{"compound": "YNi2Zn", "space_group": "R-3m", "method": "r2SCAN", "electron-phonon resistivity at 300 K [micro-ohm cm]": 14.5}
{"compound": "TaCoP", "space_group": "P21/m", "method": "r2SCAN", "mean Bader charge on tantalum atoms [e]": 1.37, "mean Bader charge on cobalt atoms [e]": -0.14, "mean Bader charge on phosphorus atoms [e]": -1.23}